LDA gives cubic RbKCl2 in Fm-3m, cubic a lowest optical phonon at the zone centre (negative if imaginary) of 105.1 cm⁻¹.
HSE gives orthorhombic SnGeSe2 in Pmn21, orthorhombic a theoretical least direct gap of 1.21 eV and a theoretical band gap with spin-orbit coupling of 0.80 eV.
r²SCAN gives CeNi2Al5 in Immm a largest spin moment within a sphere of 0.90 μB.
r2SCAN+rVV10 gives triclinic DyPSeS3 in P-1, triclinic an electron mass (at 20° from [110]) of 0.59 m_e, an electron mass (at 26° from [1−1−1]) of 0.87 m_e and an electron mass (at 21° from c) of 3.8 m_e.